DFT results

Task: estimate the PBEsol against the same mixture relaxed again result for AlGeO3 [P-31m] (compare: mixture).
Answer: ΔE vs. competing-phase mixture (PBEsol) 12 meV atom⁻¹